{"compound": "GaSc2Zn2", "space_group": "Cmmm", "method": "r2SCAN", "imaginary part of the dielectric constant due to interband transitions at 3 eV": 11, "imaginary part of the dielectric constant due to interband transitions at 5 eV": 9.3}
{"compound": "LaPdRhY", "space_group": "F-43m", "method": "r2SCAN", "imaginary part of the dielectric constant due to interband transitions at 0.5 eV": 9.2, "imaginary part of the dielectric constant due to interband transitions at 0.75 eV": 22, "imaginary part of the dielectric constant due to interband transitions at 1 eV": 28, "imaginary part of the dielectric constant due to interband transitions at 1.25 eV": 23, "imaginary part of the dielectric constant due to interband transitions at 1.5 eV": 16, "imaginary part of the dielectric constant due to interband transitions at 2 eV": 17}
{"compound": "GaIn2Mg4", "space_group": "Cmcm", "method": "r2SCAN", "imaginary part of the dielectric constant due to interband transitions at 0.5 eV": 111, "imaginary part of the dielectric constant due to interband transitions at 0.75 eV": 78, "imaginary part of the dielectric constant due to interband transitions at 1 eV": 61, "imaginary part of the dielectric constant due to interband transitions at 1.25 eV": 41, "imaginary part of the dielectric constant due to interband transitions at 1.5 eV": 41, "imaginary part of the dielectric constant due to interband transitions at 2 eV": 26}
{"compound": "AgCa2Zn3", "space_group": "Cm", "method": "r2SCAN", "imaginary part of the dielectric constant due to interband transitions at 0.5 eV": 72, "imaginary part of the dielectric constant due to interband transitions at 0.75 eV": 55, "imaginary part of the dielectric constant due to interband transitions at 1 eV": 37, "imaginary part of the dielectric constant due to interband transitions at 1.25 eV": 28, "imaginary part of the dielectric constant due to interband transitions at 1.5 eV": 24, "imaginary part of the dielectric constant due to interband transitions at 2 eV": 16}